DFT results

- hexagonal SnNb3O6 (P63/mcm), non-spin-polarized: r2SCAN meta-GGA density 5.85 g/cm³, cohesive energy 6.28 eV/atom, states at Fermi level 0.257 per eV per atom
- trigonal MnPaCl6 (P-31m): r2SCAN+U+rVV10 net moment 0.50 μB/atom